formula	space group	method	result
tetragonal Sc3Pt12Al	P4/mmm, No. 123	r2SCAN meta-GGA	mean Bader atomic volume of scandium 9.1 Å3; mean Bader atomic volume of platinum 17.9 Å3; mean Bader atomic volume of aluminum 5.3 Å3
monoclinic ScInCl6	C2, No. 5	r²SCAN+rVV10	E_above_hull 12 meV/atom; atomisation energy per atom 3.82 eV atom⁻¹; mass per unit volume 2.96 g cm⁻³